[r2SCAN] MgTaB4 (Immm): absorptive part ε2 of the interband dielectric function averaged from 800 to 2500 nm = 9.9